compound & space group & functional & result \\
\hline
NaGaTe2 & I4/mcm & HSE06 & ΔH_f -0.70 eV atom⁻¹ \\
chalcopyrite ZnSnAs2 & - & strained cells' levels (r2SCAN, without spin-orbit coupling) & conduction-band deformation potential 6.9 eV \\
Mg2Ni3P & R-3m & r2SCAN & plasma energy ħω_p along a 3.7 eV; Drude plasma energy ħω_p in the c direction 7.0 eV \\
SrLa2Mg & P4mm, No. 99 & r2SCAN & number of 5d electrons per lanthanum atom in filled states 2.5; normalized first moment of the occupied La 5d projected density of states about E_F -0.88 eV; number of 4f electrons per lanthanum atom in filled states 0.1; normalized first moment of the occupied La 4f projected density of states about E_F -0.61 eV \\
Nb4BC2 & Cmcm, No. 63 & r2SCAN & hyperbolic bandwidth 0.00 eV; mean ε2 over 800–2500 nm (interband only, no Drude term) 42 \\
SrCaSn & P2_1/m, No. 11 & r2SCAN shifted to the HSE06 gap & calculated energy difference ΔE (absorption onset minus band gap) 0.03 eV; direct-transition absorption onset at α = 10 × 10⁴ cm⁻¹ 1.49 eV; α_direct at λ = 589 nm 61 per μm; ideal solar cell efficiency for a 0.5 μm thick absorber with direct absorption only 22.5 % \\
gallium(010) on a titanium nitride (001) (rock salt type) substrate & - & r2SCAN+rVV10 & W_sep 1.20 J m-2; W_ad (capped at 2γ_metal) 1.20 J m-2; θ_c 95.1 deg; interface spacing 2.66 Å \\
Nb3Ni20B6 & Fm-3m & r2SCAN & nearest-neighbour bond length d(Ni–B) 2.06 Å; nearest-neighbour bond length d(Nb–Ni) 2.44 Å \\
CaY2Zn2Au & I4mm, No. 107 & HSE06 & calculated E_g 0.00 eV \\
Ba2BiCoO5 & Ima2, No. 46 & r2SCAN+U & magnetic moment per atom 0.00 μ_B/atom \\
Ca3Gd2Sb3O14 & C2/m, No. 12 & r2SCAN & calculated energy gap including spin-orbit interaction 0.00 eV \\
RuIr2 (0001) & P6_3/mmc, No. 194 & r2SCAN+rVV10 & E_surf 2.72 J m-2 \\